Ga5IrFe4 in P4/mmm, tetragonal
functional: MS-PBEl
remark: doubtful: it includes the strain energy of another functional's geometry
enthalpy of formation: -0.12 eV atom⁻¹

Ca14CuHgO16 in Pmmm
functional: r2SCAN+U
enthalpy of formation: -2.94 eV atom⁻¹